Zn3Pd4Fe (P4/mmm) by r2SCAN -> energy above the convex hull 18 meV/atom, cohesive energy (E_coh) 3.65 eV per atom, density of states at the Fermi energy 0.40 per eV per atom, γ_band 7.52 mJ/(mol K²), mass per unit volume 10.13 g/cm3
RhTeS2 (C2/m) by PBEsol+DMFT -> electronic specific heat coefficient Cel/T 2.764 mJ/(mol K²)